{"compound": "FeCaBaF7", "space_group": "P2/c, No. 13", "method": "r²SCAN+U", "average Ba Bader charge [e]": 1.76, "average Ca Bader charge [e]": 1.70, "average Fe Bader charge [e]": 2.12, "average F Bader charge [e]": -0.80}
{"compound": "Ga2Mg2SeS4", "space_group": "P-3m1, No. 164", "method": "r²SCAN+rVV10", "average Mg Bader charge [e]": 1.69, "average Ga Bader charge [e]": 1.31, "average Se Bader charge [e]": -1.63, "average S Bader charge [e]": -1.09}
{"compound": "La6Ge2AsSe3", "space_group": "C2/m", "method": "r²SCAN+rVV10", "average La Bader charge [e]": 1.61, "average Ge Bader charge [e]": -1.86, "average As Bader charge [e]": -1.74, "average Se Bader charge [e]": -1.40}
{"compound": "V2YbO6", "space_group": "C2/m, No. 12", "method": "r²SCAN+U", "average Yb Bader charge [e]": 2.10, "average V Bader charge [e]": 2.31, "average O Bader charge [e]": -1.12}
{"compound": "Co2Fe", "space_group": "C2/m, No. 12", "method": "r2SCAN", "average Fe Bader charge [e]": 0.22, "average Co Bader charge [e]": -0.11}
{"compound": "ZnCu6Rh", "space_group": "P-6m2, No. 187", "method": "r2SCAN", "average Rh Bader charge [e]": -0.45, "average Cu Bader charge [e]": 0.02, "average Zn Bader charge [e]": 0.31}
{"compound": "VCrO3", "space_group": "P1, No. 1", "method": "r²SCAN+U", "average Cr Bader charge [e]": 1.86, "average V Bader charge [e]": 1.95, "average O Bader charge [e]": -1.27}
{"compound": "NbNi2Pt2", "space_group": "C2/c", "method": "r2SCAN", "average Nb Bader charge [e]": 1.52, "average Ni Bader charge [e]": 0.00, "average Pt Bader charge [e]": -0.76}
{"compound": "Ni2DyGe2", "space_group": "I4/mmm, No. 139", "method": "r2SCAN", "average Dy Bader charge [e]": 1.65, "average Ni Bader charge [e]": -0.35, "average Ge Bader charge [e]": -0.47}
{"compound": "Cu2RhBa", "space_group": "R3m, No. 160", "method": "r2SCAN", "average Ba Bader charge [e]": 1.22, "average Rh Bader charge [e]": -0.82, "average Cu Bader charge [e]": -0.20}
{"compound": "CrNaCs2F6", "space_group": "R-3m, No. 166", "method": "r²SCAN+U", "average Cs Bader charge [e]": 0.92, "average Na Bader charge [e]": 0.90, "average Cr Bader charge [e]": 2.04, "average F Bader charge [e]": -0.80}
{"compound": "Ga4BaTe7", "space_group": "Pmn21, No. 31", "method": "r²SCAN+rVV10", "average Ba Bader charge [e]": 1.50, "average Ga Bader charge [e]": 0.68, "average Te Bader charge [e]": -0.60}
{"compound": "RhNb3Te6", "space_group": "P6322", "method": "r2SCAN", "average Rh Bader charge [e]": -0.13, "average Nb Bader charge [e]": 1.13, "average Te Bader charge [e]": -0.54}
{"compound": "Pt3CuO8", "space_group": "R-3m, No. 166", "method": "r²SCAN+U+rVV10", "average Cu Bader charge [e]": 1.34, "average Pt Bader charge [e]": 1.70, "average O Bader charge [e]": -0.81}
{"compound": "SrCa3Ag", "space_group": "P21/m", "method": "r2SCAN", "average Sr Bader charge [e]": 0.93, "average Ca Bader charge [e]": 0.66, "average Ag Bader charge [e]": -2.90}
{"compound": "C18H30N8NiO10", "space_group": "P-1", "method": "r²SCAN+rVV10", "average Ni Bader charge [e]": 1.35, "average C Bader charge [e]": 0.60, "average O Bader charge [e]": -1.28, "average N Bader charge [e]": -1.08, "average H Bader charge [e]": 0.31}